Q: What does r²SCAN+rVV10 give for CaIn2UTe4 (space group P2/m)?
A: The ΔE_f is -0.9 eV per atom.

Q: What does PBE+D3 give for Pb5S2I6 (space group C2/m)?
A: The ΔE_f is -0.6 eV per atom.

Task: estimate the r²SCAN+rVV10 result for V3PdSb3 (space group P-1).
Answer: ΔE_f -0.3 eV per atom

Task: estimate the r2SCAN meta-GGA result for AgGeO(AsO4) (space group C2/c).
Answer: ΔE_f -1.3 eV per atom